Calculated properties

formula, space group, case, theory, largest O–ligand distance in the first coordination shell [Å], strain perpendicular to the (010) plane [%]
Ti9O17, P-1, -1% biaxial strain in the (010) plane, r2SCAN meta-GGA, 2.159, 0.735